DFT results

| compound | space group | theory | V/N [Å³ per atom] |
|---|---|---|---|
| ZrAu2Zn6 | C2/m | r2SCAN | 15.8 |
| ScSe5 | Cmcm, no. 63 | LDA | 24.0 |